First-principles data

With EAM (force field), we obtain for TaAgCu2 (I4/mmm) a cell volume (8 atoms) of 116.9 Å³. With SevenNet-0 (machine-learned potential), we obtain for WCo (Pm-3m) (remark: not the ground state) a cell volume (Z = 1) of 27.43 Å³ and a volume per atom of 13.71 Å³. With r²SCAN, we obtain for V3NiRu2 (Cmmm) a cell volume of 311.8 Å³ and a number of atoms in the cell of 24. With GGA-PBE, we obtain for Ru (Fm-3m) a cell volume of 55.55 Å³ and a number of atoms in the cell of 4. Calculations on ZrPd6Bi (P4/mmm) with PET-MAD-S 1.6 (machine-learned potential) yield a cell volume (Z = 1) of 134.3 Å³. Calculations on ZrVSi (P4/nmm) with HSE yield a cell volume of 96.72 Å³ and a number of atoms in the cell of 6. Calculations on rhombohedral KO3I (R3m) with GGA-PBEsol yield a cell volume (hexagonal axes, Z = 3) of 255.6 Å³ and a volume per atom of 17.04 Å³. Calculations on MoZrNbN2 (R3m) with r²SCAN yield a cell volume (hexagonal axes) of 189.0 Å³, a number of formula units Z of 3 and a volume per atom of 12.60 Å³. With rVV10, we obtain for InSiTe3 (R-3) a cell volume (hexagonal axes) of 966.5 Å³ and a number of formula units Z of 6. With vdW-DF-cx, we obtain for CaLaAuZn (F-43m) a cell volume (Z = 4) of 390.5 Å³ and a volume per atom of 24.41 Å³. Calculations on RhZnIn (P-62m) with r²SCAN yield a cell volume of 150.2 Å³, a number of formula units Z of 3 and a volume per atom of 16.69 Å³. With r²SCAN, we obtain for dicalcium cuprate (Immm) a cell volume of 148.8 Å³, a number of formula units Z of 2 and a volume per atom of 12.40 Å³.